Calculated properties

Formula  Symmetry  Functional  Result
KGaS2  C2  DFT-PBEsol  cell volume (Z = 4) 480.0 Å³; volume per atom 30.00 Å³
Cd4SeTe3  Amm2  PET-OMAD-S+D3(BJ) (machine-learned potential)  cell volume 503.8 Å³; number of atoms in the cell 16
simple cubic Bi  Pm-3m  PET-MAD-S 1.6 (machine-learned potential)  cell volume (1 atom) 34.45 Å³; volume per atom 34.45 Å³
orthorhombic B2 C2 Mo3 Zr1  Amm2  DFT-r2SCAN  cell volume 176.0 Å³; number of atoms in the cell 16